Q: What does r2SCAN give for CuMgF6 in R-3?
A: The field gradient Vzz (Cu) is -12.8 ×10²¹ V/m², the field gradient's asymmetry (Cu) is 0.13, the quadrupole coupling size (Cu) is 68.3 MHz, the highest NQR line (Cu) is 34.3 MHz, the field gradient Vzz (Mg) is -1.53 ×10²¹ V/m² and the field gradient's asymmetry (Mg) is 0.11.